Compound; Space group; Case; Theory; Cleavage energy Ecl [J/m2]
monoclinic In2Te3; C2/m, no. 12; free-standing 2D crystal, 1L nanosheet; r²SCAN+D3(BJ); 0.25
monoclinic In2Sb4Te9; Cm, no. 8; free-standing 2D crystal, 1L nanosheet; HSE06+D3; 0.24
GaAlS3; Cmc21; sheet, 1 layer; HSE06+D3; 0.25
Hf5S6Se4; C2/m; sheet, 2 layers; rVV10; 0.41